[r²SCAN+rVV10] BaAuGeTe₃ (P2₁/m, #11): number of electrons in occupied 5p states per Ba atom = 6.0, occupied Ba 5p band centre relative to E_F = -13.43 eV, number of electrons in occupied 5d states per Au atom = 9.7, occupied Au 5d band centre relative to E_F = -4.31 eV, number of electrons in occupied 4s states per Ge atom = 1.8, occupied Ge 4s band centre relative to E_F = -7.25 eV
[DFT (r2SCAN)] BaAg₄In₂ (I4/mcm, #140): number of electrons in occupied 5p states per In atom = 2.7, occupied In 5p band centre relative to E_F = -2.33 eV
[DFT (r2SCAN)] NdTa7O19 (P-6c2): number of electrons in occupied 5d states per Nd atom = 1.1, centre of gravity of the occupied Nd 5d states with respect to the top of the valence band = -2.80 eV, number of electrons in occupied 5d states per Ta atom = 2.3, centre of gravity of the occupied Ta 5d states with respect to the top of the valence band = -3.77 eV, number of electrons in occupied 2p states per O atom = 4.9, centre of gravity of the occupied O 2p states with respect to the top of the valence band = -2.39 eV
[DFT (r2SCAN)] BaMnRuAs₂ (I-4m2, #119): number of electrons in occupied 5p states per Ba atom = 6.0, occupied Ba 5p band centre relative to E_F = -14.15 eV, number of electrons in occupied 3d states per Mn atom = 5.7, occupied Mn 3d band centre relative to E_F = -3.08 eV, number of electrons in occupied 4d states per Ru atom = 7.5, occupied Ru 4d band centre relative to E_F = -2.69 eV
[r²SCAN+rVV10] K2CuAs (Cmcm): number of electrons in occupied 4p states per As atom = 4.6, centre of gravity of the occupied As 4p states with respect to the top of the valence band = -1.59 eV
[DFT (r2SCAN)] Y6Mn2Ga (Immm): number of electrons in occupied 4d states per Y atom = 2.1, occupied Y 4d band centre relative to E_F = -1.24 eV, number of electrons in occupied 3d states per Mn atom = 5.6, occupied Mn 3d band centre relative to E_F = -2.96 eV, number of electrons in occupied 4s states per Ga atom = 1.3, occupied Ga 4s band centre relative to E_F = -6.12 eV
[DFT (r2SCAN)] CaRu2PN (Cmcm): number of electrons in occupied 4d states per Ru atom = 7.1, occupied Ru 4d band centre relative to E_F = -3.22 eV, number of electrons in occupied 3p states per P atom = 3.6, occupied P 3p band centre relative to E_F = -5.18 eV, number of electrons in occupied 2p states per N atom = 4.1, occupied N 2p band centre relative to E_F = -5.42 eV
[DFT (r2SCAN)] TaVCo₂ (P4/mmm, #123): number of electrons in occupied 5d states per Ta atom = 4.2, occupied Ta 5d band centre relative to E_F = -2.83 eV, number of electrons in occupied 3d states per V atom = 3.9, occupied V 3d band centre relative to E_F = -1.96 eV, number of electrons in occupied 3d states per Co atom = 7.7, occupied Co 3d band centre relative to E_F = -2.74 eV
[DFT (r2SCAN)] Zr₂GeSb (R-3m, #166): number of electrons in occupied 5s states per Sb atom = 1.5, occupied Sb 5s band centre relative to E_F = -9.94 eV, number of electrons in occupied 5p states per Sb atom = 3.7, occupied Sb 5p band centre relative to E_F = -3.18 eV
[DFT (r2SCAN)] BaAc₂Tl₃ (P4/mmm, #123): number of electrons in occupied 6s states per Tl atom = 1.4, occupied Tl 6s band centre relative to E_F = -6.57 eV, number of electrons in occupied 6p states per Tl atom = 2.2, occupied Tl 6p band centre relative to E_F = -1.42 eV
[r²SCAN+U] Tl₂PbNiF₆ (Pmmn, #59): number of electrons in occupied 6s states per Tl atom = 1.9, centre of gravity of the occupied Tl 6s states with respect to the top of the valence band = -2.65 eV, number of electrons in occupied 6p states per Tl atom = 0.5, centre of gravity of the occupied Tl 6p states with respect to the top of the valence band = -3.33 eV, number of electrons in occupied 6s states per Pb atom = 1.8, centre of gravity of the occupied Pb 6s states with respect to the top of the valence band = -4.89 eV
[DFT (r2SCAN)] Ba4Zn3Ga2 (C2/m): number of electrons in occupied 4p states per Ga atom = 3.3, occupied Ga 4p band centre relative to E_F = -2.03 eV